According to r2SCAN meta-GGA, Cd4Se3Te (space group #215) (remark: signs depend on the cell's orientation) has a second-order NLO tensor element d14 of -41.5 pm/V. At the r2SCAN meta-GGA level, PtRh6W (space group #12) shows a PDOS(E_F) of tungsten 5d orbitals per eV per atom of W of 0.62, a PDOS(E_F) of rhodium 4d orbitals per eV per atom of Rh of 1.23 and a PDOS(E_F) of platinum 5d orbitals per eV per atom of Pt of 0.80.